Crystal & Symmetry & Method & Result \\
\hline
Sr4Pd2Au & Cm & r²SCAN & elastic constant (C11) 52.3 GPa; elastic constant (C12) 26.9 GPa; elastic constant (C13) 18.4 GPa; elastic constant (C22) 52.1 GPa; elastic constant (C23) 25.4 GPa; elastic constant (C33) 53.2 GPa \\
Sr4Rh & Cmce & r2SCAN+rVV10 & elastic constant (C11) 37.6 GPa; elastic constant (C12) 8.0 GPa; elastic constant (C13) 11.2 GPa; elastic constant (C22) 29.5 GPa; elastic constant (C23) 6.3 GPa; elastic constant (C33) 32.1 GPa \\
FeAlGe & I4mm & r²SCAN & elastic constant (C11) 190 GPa; elastic constant (C12) 107 GPa; elastic constant (C13) 93.6 GPa; elastic constant (C33) 239 GPa; elastic constant (C44) 126 GPa; elastic constant (C66) 98.5 GPa \\
Y3Sc2Ru2 & C2/m & r²SCAN & elastic constant (C11) 77.4 GPa; elastic constant (C12) 59.6 GPa; elastic constant (C13) 40.2 GPa; elastic constant (C22) 99.3 GPa; elastic constant (C23) 48.7 GPa; elastic constant (C33) 100 GPa \\
MnCo4Ga5 & P4/mmm & r²SCAN & elastic constant (C11) 208 GPa; elastic constant (C12) 126 GPa; elastic constant (C13) 124 GPa; elastic constant (C33) 218 GPa; elastic constant (C44) 107 GPa; elastic constant (C66) 114 GPa \\
CaHfZn & P4/nmm & r²SCAN & elastic constant (C11) 86.8 GPa; elastic constant (C12) 36.4 GPa; elastic constant (C13) 35.3 GPa; elastic constant (C33) 87.5 GPa; elastic constant (C44) 21.1 GPa; elastic constant (C66) 43.9 GPa \\
MnGa4O8 & C2/m & r2SCAN+U & elastic constant (C46) -10.1 GPa \\
LiSr2Fe2N3 & C2/c & r²SCAN & elastic constant (C44) 42.2 GPa; elastic constant (C55) 56.9 GPa; elastic constant (C66) 50.9 GPa; elastic constant (C15) -12.9 GPa; elastic constant (C25) 5.2 GPa; elastic constant (C35) -2.5 GPa \\
Ag3P11 & Cm & r²SCAN & elastic constant (C11) 158 GPa; elastic constant (C12) 22.6 GPa; elastic constant (C13) 34.4 GPa; elastic constant (C22) 106 GPa; elastic constant (C23) 39.2 GPa; elastic constant (C33) 85.4 GPa \\
cadmium hypophosphite & C2/c & r2SCAN+rVV10 & elastic constant (C46) -1.7 GPa \\
Pd4Cu5Ge & P-1 & r²SCAN & elastic constant (C24) -7.1 GPa; elastic constant (C25) 7.7 GPa; elastic constant (C26) 10.1 GPa; elastic constant (C34) -10.5 GPa; elastic constant (C35) -24.1 GPa; elastic constant (C36) 5.4 GPa \\
Ba4InTaO8 & Cmmm & r²SCAN & elastic constant (C44) 42.9 GPa; elastic constant (C55) 65.5 GPa; elastic constant (C66) 45.1 GPa \\
NiPdPt2 & P4/mmm & r²SCAN & elastic constant (C11) 383 GPa; elastic constant (C12) 134 GPa; elastic constant (C13) 186 GPa; elastic constant (C33) 297 GPa; elastic constant (C44) 110 GPa; elastic constant (C66) 69.4 GPa \\
CaMgIr & Pnma & r²SCAN & elastic constant (C44) 48.6 GPa; elastic constant (C55) 34.0 GPa; elastic constant (C66) 44.6 GPa \\
Ba2As2O7 & P-1 & r²SCAN & elastic constant (C11) 93.6 GPa; elastic constant (C12) 16.5 GPa; elastic constant (C13) 24.8 GPa; elastic constant (C22) 95.4 GPa; elastic constant (C23) 29.1 GPa; elastic constant (C33) 112 GPa \\